{"compound": "BaIn12Pd6", "space_group": "R-3m, No. 166", "method": "r2SCAN", "average QTAIM charge of Ba [e]": 1.30, "average QTAIM charge of Pd [e]": -0.82, "average QTAIM charge of In [e]": 0.30}
{"compound": "Ge2Na4S5", "space_group": "P-1, No. 2", "method": "r2SCAN", "average QTAIM charge of Na [e]": 0.87, "average QTAIM charge of Ge [e]": 1.07, "average QTAIM charge of S [e]": -1.12}
{"compound": "CdK4O8Pd3", "space_group": "C2/m, No. 12", "method": "r2SCAN", "average QTAIM charge of K [e]": 0.82, "average QTAIM charge of Cd [e]": 1.21, "average QTAIM charge of Pd [e]": 1.23, "average QTAIM charge of O [e]": -1.02}
{"compound": "BaBiGePt2", "space_group": "P2_1/m, No. 11", "method": "r2SCAN", "average QTAIM charge of Ba [e]": 1.33, "average QTAIM charge of Pt [e]": -0.94, "average QTAIM charge of Ge [e]": 0.38, "average QTAIM charge of Bi [e]": 0.18}
{"compound": "BaGeS2", "space_group": "P21/c", "method": "r²SCAN+rVV10", "average QTAIM charge of Ba [e]": 1.48, "average QTAIM charge of Ge [e]": 0.74, "average QTAIM charge of S [e]": -1.11}
{"compound": "ordered TlI0.75Br0.25", "space_group": "P2/c, No. 13", "method": "r²SCAN+rVV10", "average QTAIM charge of Tl [e]": 0.61, "average QTAIM charge of I [e]": -0.59, "average QTAIM charge of Br [e]": -0.68}
{"compound": "Bi34Br37Ir3", "space_group": "P1, No. 1", "method": "r²SCAN+rVV10", "average QTAIM charge of Bi [e]": 0.75, "average QTAIM charge of Ir [e]": -1.24, "average QTAIM charge of Br [e]": -0.59}
{"compound": "Zr2PtP", "space_group": "P21/m", "method": "r2SCAN", "average QTAIM charge of Zr [e]": 1.68, "average QTAIM charge of Pt [e]": -1.92, "average QTAIM charge of P [e]": -1.44}
{"compound": "BiMg2Pd9", "space_group": "P4/mmm, No. 123", "method": "r2SCAN", "average QTAIM charge of Mg [e]": 1.62, "average QTAIM charge of Pd [e]": -0.44, "average QTAIM charge of Bi [e]": 0.72}
{"compound": "C8H10N4O2", "space_group": "P-1", "method": "r²SCAN+rVV10", "average QTAIM charge of C [e]": 0.16, "average QTAIM charge of H [e]": 0.08, "average QTAIM charge of O [e]": -0.52, "average QTAIM charge of N [e]": -0.27}
{"compound": "MoTi", "space_group": "Cmmm, No. 65", "method": "r2SCAN", "average QTAIM charge of Ti [e]": 0.95, "average QTAIM charge of Mo [e]": -0.95}
{"compound": "PrZn", "space_group": "Pm-3m", "method": "r2SCAN", "average QTAIM charge of Pr [e]": 1.10, "average QTAIM charge of Zn [e]": -1.10}